DFT results

crystal; symmetry; functional; remark; result
Pb2UP2O10; C2/m; HISS; doubtful: it relaxed to a cell whose proportions differ from the given one's by over 8%; "conventional cell volume 512.8 Å³; number of formula units Z 2; volume per atom 17.09 Å³"
trigonal C10Ga3InSnTa14; P3m1; DFT-r2SCAN; -; cell volume V (29 atoms) 390.6 Å³
triclinic copper beryllium aluminum telluride CuBe3AlTe5; P1; r²SCAN+rVV10; -; unit-cell volume (10 atoms) 242.7 Å³
cubic palladium chloride PdCl2; Pa-3; PET-OMAD-S (machine-learned potential); -; "unit cell volume 220.7 Å³; number of formula units Z 4; volume per atom 18.39 Å³"
Sr2CaP2; Cmc21; r²SCAN+rVV10; -; "unit-cell volume (Z = 4) 594.0 Å³; volume per atom 29.70 Å³"
monoclinic C3HfN3Nb5; Cm; DFT-r2SCAN; -; "conventional cell volume 269.1 Å³; number of formula units Z 2; volume per atom 11.21 Å³"
orthorhombic Al2GeO5; Cmcm; DFT-r2SCAN; -; unit cell volume (Z = 4) 315.2 Å³
GaSnO(BO3); Pmn21; r²SCAN+rVV10; -; "cell volume (28 atoms) 352.2 Å³; volume per atom 12.58 Å³"
hexagonal lithium phosphide Li3P; P6/mmm; DFT-PBEsol; -; "cell volume 77.70 Å³; number of atoms in the cell 4; volume per atom 19.42 Å³"
KTlC4; P-3m1; r²SCAN+rVV10; -; "volume of the conventional unit cell 221.6 Å³; number of atoms in the cell 12; volume per atom 18.47 Å³"
LaAgZn2; F-43m; DFT-r2SCAN; -; "unit cell volume 337.3 Å³; number of formula units Z 4"
tetragonal intermetallic InLa2; I4/mmm; PET-OMat-S (machine-learned potential); -; "volume of the unit cell (6 atoms) 188.4 Å³; volume per atom 31.40 Å³"
monoclinic C14H12Cl2Cu2N6; C2/c; r²SCAN+rVV10; -; "unit-cell volume 1427 Å³; number of formula units Z 4"
cubic C3GeSi4; P-43m; LAK; -; "unit cell volume 103.3 Å³; number of atoms in the cell 8; volume per atom 12.91 Å³"
B33 HfPt; Cmcm; PET-MAD (a learned potential that was trained on r²SCAN), at its own relaxed structure and not DFT's; -; unit cell volume (8 atoms) 149.0 Å³
tetragonal potassium bismuth titanium oxide KBiTi2O6; P4/mmm; DFT-PBEsol; -; "unit cell volume 117.6 Å³; number of formula units Z 1"
orthorhombic Ge2N2O; Cmc21; DFT-PBE; -; "unit cell volume 287.3 Å³; number of atoms in the cell 20; volume per atom 14.37 Å³"
permingeatite (Cu3SbSe4); -; PET-OMAD-S (machine-learned potential); -; unit cell volume (Z = 2) 353.9 Å³
tetragonal GeLi2PbS4; I-42m; r²SCAN+rVV10; -; unit cell volume (Z = 2) 329.4 Å³
FrRbK2OCl2; I4mm; SCAN+rVV10; -; unit cell volume (Z = 2) 442.6 Å³
monoclinic intermetallic Mg16Al12Sn; Cm; DFT-r2SCAN; -; unit cell volume (Z = 2) 1152 Å³
pyrophanite (MnO3Ti); R-3; revTPSS; -; "cell volume (hexagonal axes) 321.9 Å³; number of formula units Z 6"
orthorhombic beryllium zinc selenide BeZnSe2; Pna21; MACE-MPA-0 (machine-learned potential); -; volume of the unit cell (Z = 4) 328.4 Å³
hexagonal intermetallic RhRu3; P63/mmc; SevenNet-l3i5 (machine-learned potential); -; unit-cell volume (8 atoms) 111.9 Å³